Calculated properties

Crystal  Symmetry  Theory  Remark  Result  lab value
tungsten(VI) dichloride dioxide  Pmc2_1  r2SCAN+rVV10  elastically unstable  crystal density 4.05 g/cc  WO2Cl2 (phase not stated): density = 4.67 g/cm³
Ta5Os  Cmmm  r2SCAN meta-GGA  -  crystal density 17.58 g/cc; mean distance to the closest neighbouring atom 2.788 Å; a-axis lattice constant 4.644 Å; unit-cell parameter b 13.82 Å; lattice constant c 3.223 Å; average Os-site bond length (8 nearest neighbors) 2.792 Å  -
Be24C9N4  P-3m1  r2SCAN meta-GGA  -  crystal density 2.50 g/cc; energy above the lowest-energy combination of other phases 65 meV atom⁻¹; cohesive energy 5.29 eV/atom; Fermi-level density of states 0.03 per eV per atom  -
MgIn2SeSTe2  P1  HSE06 hybrid DFT  -  crystal density 4.620 g/cc; mean distance to the closest neighbouring atom 2.587 Å; a-axis lattice constant 6.058 Å; unit-cell parameter b 6.207 Å; lattice constant c 7.290 Å; average distance d_avg from Se to the 3 nearest atoms 2.619 Å  -
Ti2CuNiAl10  Pm  GGA-PBEsol  -  crystal density 3.780 g/cc; mean distance to the closest neighbouring atom 2.686 Å; a-axis lattice constant 4.894 Å; unit-cell parameter b 2.789 Å; lattice constant c 15.78 Å; conventional-cell β 95.73 deg  -
MgMnCuPt  F-43m  r2SCAN meta-GGA  not the ground state  crystal density 9.515 g/cc; mean distance to the closest neighbouring atom 2.675 Å; a-axis lattice constant 6.178 Å; average Cu-site bond length (8 nearest neighbors) 2.675 Å  -
melt-quenched amorphous Si0.67B0.33OxNy (N/(N+O) = 0.14)  -  r2SCAN+rVV10  a learned potential made the glass  mass per unit volume 2.205 g/cc; Young's modulus 67.751 GPa; mean cation coordination number 3.638; avg. bond length 1.574 Å; formation energy -2.511 eV/atom  -
V5WC3  P3m1  r2SCAN meta-GGA  -  crystal density 7.915 g/cc; mean distance to the closest neighbouring atom 2.030 Å; a-axis lattice constant 2.911 Å; lattice constant c 13.57 Å; average V-site bond length (3 nearest neighbors) 2.021 Å  -
Al6O  P3m1  r2SCAN+rVV10  -  crystal density 2.96 g/cc; energy above the lowest-energy combination of other phases 73 meV atom⁻¹; cohesive energy 4.35 eV/atom  -
melt-quenched amorphous Ge5Se21.9Si14Te59.1  -  a learned potential  -  density (d) 4.653 g/cc; total atomic number density 27.945 atoms/nm³; average CN 2.486  -
Sr2ScRuO6  Fm-3m  r2SCAN meta-GGA  -  crystal density 5.45 g/cc  -
Ag2InAlSe4  I-4  r2SCAN meta-GGA  -  crystal density 5.31 g/cc; energy above the lowest-energy combination of other phases 1 meV atom⁻¹; cohesive energy 3.37 eV/atom  -
BaZn2(AsO4)2  R-3  r2SCAN meta-GGA  -  crystal density 5.32 g/cc; energy above the lowest-energy combination of other phases 13 meV atom⁻¹; cohesive energy 4.45 eV/atom  -
Na2FeO3  C2/m  r2SCAN+U  -  crystal density 3.85 g/cc  -
Ti2CO  P4/mmm  r2SCAN meta-GGA  -  crystal density 5.190 g/cc; mean distance to the closest neighbouring atom 2.147 Å; average distance d_avg from C to the 6 nearest atoms 2.147 Å; average distance d_avg from O to the 6 nearest atoms 2.147 Å  -
Rb2SrMn4P4  Amm2  r2SCAN+rVV10  -  crystal density 4.01 g/cc; energy above the lowest-energy combination of other phases 31 meV atom⁻¹; cohesive energy 3.66 eV/atom  -